Y<sub>4</sub>Bi<sub>2</sub>AsP (space group P2/m) by r2SCAN+rVV10 => absorption of a small sphere in water (400 to 700 nm) 10 μm²/μm³, absorption of a small sphere in water (700 to 1350 nm) 6.1 μm²/μm³
BaCu<sub>3</sub>Zn<sub>9</sub> (space group C2/m) by r²SCAN => absorption of a small sphere in water (400 to 700 nm) 14 μm²/μm³, absorption of a small sphere in water (700 to 1350 nm) 3.2 μm²/μm³
Ag<sub>3</sub>TeSe<sub>2</sub> (space group C2/m) by r2SCAN+rVV10 => absorption of a small sphere in water (400 to 700 nm) 12 μm²/μm³, absorption of a small sphere in water (700 to 1350 nm) 10 μm²/μm³
La<sub>2</sub>Ir<sub>2</sub>Ge<sub>2</sub>C (space group C2/m) by r²SCAN => absorption of a small sphere in water (400 to 700 nm) 14 μm²/μm³, absorption of a small sphere in water (700 to 1350 nm) 5.1 μm²/μm³
Mg<sub>2</sub>Au<sub>4</sub>Ga (space group C2/m) by r²SCAN => absorption of a small sphere in water (400 to 700 nm) 13 μm²/μm³, absorption of a small sphere in water (700 to 1350 nm) 3.3 μm²/μm³
CaTi2Pt2 (space group I4/mmm) by r²SCAN => absorption of a small sphere in water (400 to 700 nm) 19 μm²/μm³, absorption of a small sphere in water (700 to 1350 nm) 7.5 μm²/μm³
Sc6In2BO (space group Fm-3m) by r²SCAN => absorption of a small sphere in water (400 to 700 nm) 16 μm²/μm³, absorption of a small sphere in water (700 to 1350 nm) 4.1 μm²/μm³
Ti<sub>11</sub>Sb<sub>5</sub> (space group I422) by r²SCAN => absorption of a small sphere in water (400 to 700 nm) 16 μm²/μm³, absorption of a small sphere in water (700 to 1350 nm) 5.0 μm²/μm³
Sc<sub>6</sub>Ru<sub>5</sub>Au (space group Immm) by r²SCAN => absorption of a small sphere in water (400 to 700 nm) 16 μm²/μm³, absorption of a small sphere in water (700 to 1350 nm) 7.6 μm²/μm³
PtSi2 (space group Pnnm) by r²SCAN => absorption of a small sphere in water (400 to 700 nm) 5.9 μm²/μm³, absorption of a small sphere in water (700 to 1350 nm) 8.2 μm²/μm³
La<sub>2</sub>Ga<sub>3</sub> (space group Cmce) by r²SCAN => absorption of a small sphere in water (400 to 700 nm) 14 μm²/μm³, absorption of a small sphere in water (700 to 1350 nm) 4.5 μm²/μm³
Pd<sub>2</sub>ZrGa (space group Pmmn) by r²SCAN => absorption of a small sphere in water (400 to 700 nm) 13 μm²/μm³, absorption of a small sphere in water (700 to 1350 nm) 4.6 μm²/μm³
In<sub>8</sub>GaBi<sub>2</sub> (space group Immm) by r²SCAN => absorption of a small sphere in water (400 to 700 nm) 6.6 μm²/μm³, absorption of a small sphere in water (700 to 1350 nm) 1.6 μm²/μm³
Ni<sub>3</sub>Zn<sub>2</sub>Al<sub>8</sub> (space group Cmmm) by r²SCAN => absorption of a small sphere in water (400 to 700 nm) 13 μm²/μm³, absorption of a small sphere in water (700 to 1350 nm) 6.5 μm²/μm³
CaZrP<sub>2</sub> (space group R-3m) by r²SCAN => absorption of a small sphere in water (400 to 700 nm) 17 μm²/μm³, absorption of a small sphere in water (700 to 1350 nm) 4.3 μm²/μm³
Ba<sub>2</sub>Zn<sub>3</sub>Ge (space group Fmmm) by r²SCAN => absorption of a small sphere in water (400 to 700 nm) 24 μm²/μm³, absorption of a small sphere in water (700 to 1350 nm) 7.3 μm²/μm³